{"formula": "Mn₃OF₅", "sg": "C2/m, no. 12", "xc": "r2SCAN+U", "CBM effective mass [mₑ]": 2.70}
{"formula": "CaCd₂NpO₆", "sg": "R3, no. 146", "xc": "r²SCAN", "CBM effective mass [mₑ]": 7.40}
{"formula": "MnO₂", "sg": "R3̄m, no. 166", "xc": "r2SCAN+U+rVV10", "CBM effective mass [mₑ]": 0.97}
{"formula": "Ag₃PaF₈", "sg": "I4/mmm, no. 139", "xc": "r²SCAN", "CBM effective mass [mₑ]": 19.00}
{"formula": "Ba₃B₂Sn₃O₁₂", "sg": "P6̄2m, no. 189", "xc": "r²SCAN", "CBM effective mass [mₑ]": 0.44}
{"formula": "Na₂TiSiS₅", "sg": "Cmc2₁, no. 36", "xc": "r²SCAN", "CBM effective mass [mₑ]": 2.10}
{"formula": "KTlZn₂F₆", "sg": "Fm3̄m, no. 225", "xc": "PBEsol", "CBM effective mass [mₑ]": 0.70}
{"formula": "LiBa₂GaS₄", "sg": "P2₁/m, no. 11", "xc": "r2SCAN+rVV10", "CBM effective mass [mₑ]": 0.49}